Simulation summary

compound  space group  system  method  remark  result  measured
orthorhombic Ba₆OP₃  Cmc2₁, No. 36  -  r2SCAN+rVV10  -  mean Bader charge on barium atoms 1.25 e; mean Bader charge on phosphorus atoms -1.97 e; mean Bader charge on oxygen atoms -1.47 e  -
cubic AuGaMg₂  Fm3̄m, No. 225  -  r2SCAN  -  real dielectric function ε1(633 nm) -29; imaginary part of the dielectric function at 633 nm 7.4  -
rhombohedral Ca₆N₂Te₃  R3̄c, No. 167  -  r2SCAN+rVV10  -  square root of the c-axis mean-square displacement (MSD) of Ca at 298 K 0.096 Å; rms thermal displacement of Ca atoms normal to the c axis at 298 K 0.099 Å; square root of the c-axis mean-square displacement (MSD) of N at 298 K 0.079 Å; rms thermal displacement of N atoms normal to the c axis at 298 K 0.093 Å; square root of the c-axis mean-square displacement (MSD) of Te at 298 K 0.100 Å; rms thermal displacement of Te atoms normal to the c axis at 298 K 0.089 Å  -
Lu2Hf2O7  C2/m  -  r2SCAN  -  modulus of rigidity (G) 29.5 GPa; Young's modulus E 81.6 GPa; Poisson ratio (ν) 0.39; crystal density 7.92 g/cm^3; bulk modulus B 106 GPa; AU 9.6  Lu2Hf2O7 (disordered fluorite, Fm-3m): density 9.4 g/cm³ (approximate value)
alpha-Bi₂O₁₁Ti₄  -  point defect Tiᵢ  r2SCAN with HSE06 band edges  further charges may be stable  free-to-bound emission linewidth at 300 K (hole capture in charge state 0) 0.49 eV  -
rhombohedral Ca₃PdPt₈  R3m, No. 160  -  r2SCAN  -  ratio of absorption cross-section to particle volume for a small sphere suspended in water at wavelengths of 400 to 700 nm 18 μm²/μm³; ratio of absorption cross-section to particle volume for a small sphere suspended in water at wavelengths of 700 to 1350 nm 4.0 μm²/μm³  -
orthorhombic Br₅Ca₂Rb  Immm, No. 71  -  r2SCAN+rVV10 shifted to the HSE06 gap  -  lowest photon energy with direct absorption coefficient α_dir ≥ 1 μm⁻¹ 5.30 eV; computed absorption onset relative to the band gap 0.22 eV; lowest photon energy with direct absorption coefficient α_dir ≥ 10 μm⁻¹ 5.69 eV; absorption coefficient at 589 nm from direct transitions 0.00 per μm; photovoltaic efficiency limit of a 0.5 μm film from direct optical transitions 0.0 %  -
BaFeRhP2  I-4m2  -  r2SCAN  -  lowest zone-centre optic mode frequency (negative when imaginary) 86.19 1/cm  -
SbP5O14  Pnma  -  r2SCAN  -  computed bandgap 5.45 eV  -
B1 MgS  -  -  r2SCAN  -  heat of formation -1.68 eV per atom  formation enthalpy -346 kJ/mol (rock salt)
tetragonal Al₂CoS₄  I4₁/amd, No. 141  -  r2SCAN  not the ground state  lattice parameter a 7.051 Å; unit-cell edge length c 9.965 Å  -
KYbP2O7·2H2O  P21/c  -  r2SCAN shifted to the HSE06 gap  -  lowest photon energy with direct absorption coefficient α_dir ≥ 1 μm⁻¹ 4.80 eV; computed absorption onset relative to the band gap 0.03 eV; lowest photon energy with direct absorption coefficient α_dir ≥ 10 μm⁻¹ 11.19 eV; absorption coefficient at 589 nm from direct transitions 0.00 per μm; photovoltaic efficiency limit of a 0.5 μm film from direct optical transitions 0.0 %  -